compound, space group, method, ΔEf [eV/atom]
Ca1 Co1 Mn1 O5, #2, PBE+U, -1.94
Al1 C1 Ti3, #221, PET-OMat-S (machine-learned potential), -0.62
dolomite-type LuCr(BO3)2, -, r2SCAN+U, -2.98
Na1 O3 Tc1, #221, r2SCAN, -1.77
zinc-blende Ge0.5Si0.5, -, r2SCAN, 0.01
ordered Sr3Mg0.5Cd0.5, #123, r2SCAN, -0.09
Nd1 S6 Ta3, #155, PBE, -1.37
Pb1 Pd3 S2 Zn1, #166, PBEsol, -0.38